Calculated properties

Calculations on Mg4VSbAs6 in Cm with PBEsol yield a G_VRH of 9.45 GPa, an E_Hill of 26.63 GPa, a ν_VRH of 0.409, a longitudinal wave speed cL in a polycrystal of 4.007 km s⁻¹, a speed of sound (shear waves, polycrystal) of 1.572 km s⁻¹ and a Debye temperature from elastic constants of 179.0 K.
Calculations on EuCuSF in P4/nmm with r2SCAN yield an energy separation between the spin-up and spin-down valence band maxima of 1.57 eV and a width of the fully spin-polarized energy window above the CBM of 0.38 eV.
Calculations on monoclinic Se2SnTe2V in #10 with r2SCAN+D3(BJ) (remark: not the ground state; doubtful: it relaxed to a cell whose proportions differ from the given one's by over 8%; without LO-TO splitting) yield a highest-frequency Γ mode without LO–TO splitting of 267 cm-1.
Calculations on NdMgPO in R-3m (-0.8% biaxial strain in the (11-20) plane) with HSE06 yield a highest spin moment of any atom of 2.822 μB.